{"formula": "Fe3Pd2Pt", "sg": "No. 123", "xc": "r2SCAN meta-GGA", "net magnetic moment [μB/formula unit]": 10.49}
{"formula": "IrAlH6", "sg": "No. 149", "xc": "r2SCAN meta-GGA", "total magnetic moment [μB/formula unit]": 0.00}
{"formula": "Li2Mg3ZrO6", "sg": "No. 70", "xc": "HSE06 hybrid DFT", "total spin moment [μB/formula unit]": 0.00}
{"formula": "Ba3PCl3", "sg": "No. 221", "xc": "r2SCAN+D3", "total magnetic moment [μB/formula unit]": 0.00}
{"formula": "BeGaAlGeN4", "sg": "I-4", "xc": "r2SCAN meta-GGA", "total spin moment [μB per formula unit]": 0.00}
{"formula": "double perovskite La2NiRuO6", "xc": "r2SCAN meta-GGA", "net magnetic moment per formula unit [μB]": 0.00}
{"formula": "Gd8V7O24", "sg": "No. 2", "xc": "r2SCAN+U", "remark": "the magnetic order is undecided", "magnetic moment per formula unit [μB]": 45.00}
{"formula": "Mg2Mn2S3Se", "sg": "No. 160", "xc": "r2SCAN meta-GGA", "remark": "not the ground state", "net moment [μB/formula unit]": 10.0}
{"formula": "Ru3Ge", "sg": "No. 221", "xc": "r2SCAN meta-GGA", "remark": "doubtful; another spin order may be lower", "magnetic moment per formula unit [μB]": 2.59}
{"formula": "MgThI5Br", "sg": "P1", "xc": "r2SCAN+U+rVV10", "total spin moment per formula unit [μB]": 0.00}
{"formula": "Co4RhAl5", "sg": "No. 123", "xc": "r2SCAN meta-GGA", "total magnetic moment [μB/formula unit]": 0.00}
{"formula": "CuGaO", "sg": "No. 147", "xc": "r2SCAN meta-GGA", "total spin moment [μB/formula unit]": 0.00}
{"formula": "Ca4Zn4As2Te3Se2", "sg": "No. 164", "xc": "r2SCAN+rVV10", "net moment [μB/formula unit]": 0.00}
{"formula": "BaMgF6", "sg": "No. 12", "xc": "r2SCAN meta-GGA", "magnetic moment [μB per formula unit]": 2.0}
{"formula": "Mg4CdSe5", "sg": "No. 36", "xc": "r2SCAN meta-GGA", "total spin moment [μB per formula unit]": 0.00}
{"formula": "SnVAsO6", "sg": "No. 149", "xc": "GGA-PBEsol", "remark": "not the ground state", "magnetic moment [μB per formula unit]": 1.77}
{"formula": "Ca7BeZn16Sb16", "sg": "No. 156", "xc": "HSEsol", "net magnetic moment per formula unit [μB]": 0.00}
{"formula": "CdWN2", "sg": "No. 194", "xc": "r2SCAN meta-GGA", "net moment per formula unit [μB]": 0.00}
{"formula": "BaSrP2Se6", "sg": "No. 4", "xc": "HSEsol", "net moment per formula unit [μB]": 0.00}
{"formula": "blythite (Mn5Si3O12)", "xc": "PBE0", "magnetic moment [μB/formula unit]": 23.0}
{"formula": "CaCuPuSe3", "sg": "No. 63", "xc": "r2SCAN meta-GGA", "magnetic moment [μB/formula unit]": 5.00}
{"formula": "antiperovskite Mn4N", "xc": "GGA-PBEsol", "remark": "doubtful", "net moment [μB/formula unit]": 1.44}
{"formula": "TcCo5Ga2", "sg": "No. 139", "xc": "r2SCAN meta-GGA", "magnetic moment [μB/formula unit]": 8.34}
{"formula": "UPt4Au", "sg": "F-43m", "xc": "r2SCAN meta-GGA", "magnetic moment [μB per formula unit]": 0.00}